Computed values

monoclinic SnMg3SrN4 (Cm) / PBEsol / volume of the unit cell 253.3 Å³ / number of formula units Z 2
tetragonal In2Co (P4/mmm) / vdW-DF-cx / volume of the unit cell 57.70 Å³ / number of formula units Z 1
Al2B3 (P-31m) / r2SCAN / volume of the unit cell 594.0 Å³ / number of atoms in the cell 60
hcp Tm / optB86b-vdW / volume of the unit cell (2 atoms) 58.40 Å³
tetragonal Ag2Hf (P4/nmm) / PET-OMat-S (machine-learned potential) / volume of the unit cell (Z = 2) 116.2 Å³ / volume per atom 19.36 Å³
rhombohedral SnTi2PbO6 (R3m) / PBEsol / volume of the unit cell (hexagonal axes) 370.6 Å³ / number of atoms in the cell 30 / volume per atom 12.35 Å³
tetragonal In2B2PSb3 (P-4m2) / r2SCAN / volume of the unit cell (8 atoms) 190.3 Å³
tetragonal In4CuAu4 (I-42m) / r2SCAN (remark: doubtful: this method may have relaxed the cell to another structure than the given one) / volume of the unit cell (Z = 2) 391.7 Å³
monoclinic LiH3NBr (P2_1) / PBEsol / volume of the unit cell (Z = 2) 156.5 Å³ / volume per atom 13.05 Å³
monoclinic Mg16Ca7LiF48 (P2) / r2SCAN / volume of the unit cell (72 atoms) 930.2 Å³ / volume per atom 12.92 Å³
orthorhombic ordered ZrTe0.5Se0.5 (Imma) / vdW-DF3-opt1 / volume of the unit cell 367.1 Å³ / number of atoms in the cell 16 / volume per atom 22.94 Å³
monoclinic Sr6AsN (C2/m) / r2SCAN+D3(BJ)-ATM / volume of the unit cell (16 atoms) 627.9 Å³
cubic GeTe (Fm-3m) / MACE-MPA-0 (machine-learned potential) / volume of the unit cell 216.9 Å³ / number of formula units Z 4 / volume per atom 27.11 Å³
tetragonal ReKO4 (I4_1/amd) / r2SCAN / volume of the unit cell (Z = 4) 463.4 Å³ / volume per atom 19.31 Å³
monoclinic Ga6Rh (C2/c) / r2SCAN / volume of the unit cell (Z = 4) 456.1 Å³
orthorhombic Ni3GeSi2 (Pmm2) / MACE-MPA-0 (machine-learned potential) / volume of the unit cell (12 atoms) 144.9 Å³
MgZnSi2O6 (Cm) / rigid-ion Morse (force field) / volume of the unit cell 201.9 Å³ / number of formula units Z 2
tetragonal RuPdCaGe2 (I-4m2) / PBEsol / volume of the unit cell (Z = 2) 178.2 Å³
rhombohedral Cd3Zn2Se3Te2 (R3m) / PBEsol / volume of the unit cell (hexagonal axes) 842.1 Å³ / number of atoms in the cell 30 / volume per atom 28.07 Å³
orthorhombic Ti2CaBaO6 (Pmm2) / PBEsol / volume of the unit cell 120.8 Å³ / number of atoms in the cell 10
trigonal Al5InAsSb5 (P3m1) / PET-OMat-S+D3(BJ) (machine-learned potential) / volume of the unit cell 348.0 Å³ / number of formula units Z 1
NaTl2AlF6 (Fm-3m) / r2SCAN / volume of the unit cell (Z = 4) 572.0 Å³
rhombohedral ZnCdSeTe (R3m) / PET-OMAD-S (machine-learned potential) / volume of the unit cell (hexagonal axes) 336.4 Å³ / number of formula units Z 3
SrOs2O6 (P-31m) / PBEsol / volume of the unit cell (Z = 1) 123.7 Å³ / volume per atom 13.75 Å³